Calculated properties

According to PBE, RhTi₈ (space group R3̄) has a magnetic moment per atom of 0.0 μB/atom.

At the r2SCAN+D4 level, AsF₆H (space group P1) shows a V/N of 12 Å^3/atom.

According to DD-r2SCANH with spin-orbit coupling, SrHgO2 (space group R-3m) has a smallest vertical gap relative to the band gap Eg, both from DD-r2SCANH of 0.21 eV.

At the r2SCAN level, In₂LiPt (space group Fm3̄m) shows a magnetic moment per atom of 0.0 μB/atom.

According to WC, TiW (space group Imma) has a calculated VBM–CBM gap of 0.0 eV.

At the r2SCAN level, Nb5O11 (space group P-4m2) shows a maximum local magnetic moment of 0.63 Bohr magnetons, a magnetic polarization J of 0.11 T, a magnitude of the spin polarization at the Fermi level of 48 % and a min(E_non-FM) − EFM of 154 meV per magnetic atom.

According to PBEsol, H₃PdRh (space group R3m) has a mass per unit volume of 9.20 g/cm^3 and a DOS at the Fermi level of 0.24 per eV per atom.

At the r2SCAN level, an AlGaSb₂(112̄0) slab (space group R3m) (6.6 Å film) shows a calculated VBM–CBM gap of 0.3 eV.